Simulation summary

Crystal; Space group; Theory; Result
Cu2FeGaO4; P-3m1; r²SCAN+U; electron eff. mass (ab plane) 2.1 m_0
C12H16N2O3; P-1; r²SCAN+rVV10; "electron effective mass along a direction 7° from [100] 1.1 m_0; effective mass of electrons (17° from the normal to the a–c plane) 5.1 m_0"
La4Hf3O12; P-1; r2SCAN; "electron effective mass at 24° from [01−1] 0.87 m_0; electron effective mass at 18° from [111] 1.1 m_0; electron effective mass along a direction 3° from [100] 2.8 m_0"
BaNd2O4; Pnma; r2SCAN; "me* along b 0.50 m_0; conduction-band effective mass along c 0.82 m_0; conduction-band effective mass along a 1.1 m_0"
RuSeS; Fdd2; r2SCAN; "conduction-band effective mass along a 0.41 m_0; conduction-band effective mass along c 0.45 m_0; me* along b 3.1 m_0"
Na3PO3Se; R3c; r2SCAN; "electron eff. mass (ab plane) 0.42 m_0; conduction-band effective mass along c 0.34 m_0"
ZnSO4; Pnma; r2SCAN; "conduction-band effective mass along a 0.44 m_0; conduction-band effective mass along c 0.47 m_0; me* along b 0.52 m_0"
Au2F5; C2/c; r2SCAN; "electron effective mass along a direction 5° from [100] 0.38 m_0; me* along b 5.2 m_0; electron effective mass me* at 5° from the (001) normal 9.1 m_0"
Cs2Sc2USe6; C2/m; r²SCAN+rVV10; "conduction-band effective mass along a 7.0 m_0; me* along b 17 m_0"
Ba3Ti2VO8; P-3m1; r²SCAN+U; "electron eff. mass (ab plane) 3.2 m_0; conduction-band effective mass along c 11 m_0"
C2H11N2O4P; P2_1/c; r²SCAN+rVV10; "conduction-band effective mass along c 0.90 m_0; me* along b 1.2 m_0; electron effective mass perpendicular to the bc plane 3.9 m_0"
KBa3IrO6; R-3c; r2SCAN; "electron eff. mass (ab plane) 14 m_0; conduction-band effective mass along c 33 m_0"